{"formula": "Pd4AlSb", "sg": "Pnma", "case": "(0 0 1) surface", "xc": "DFT-r2SCAN", "WF [eV]": 4.7}
{"formula": "Ag2Te3", "sg": "Immm", "case": "(001) surface, 14.9 Å film", "xc": "HISS", "WF [eV]": 5.3}
{"formula": "TaMo3", "sg": "Pm-3n", "case": "(3 1 0) surface", "xc": "DFT-r2SCAN", "WF [eV]": 4.2}
{"formula": "YCo2In", "sg": "Pmma", "case": "(1 0 0) surface, terminated by YCoIn over Co", "xc": "DFT-r2SCAN", "WF [eV]": 3.7}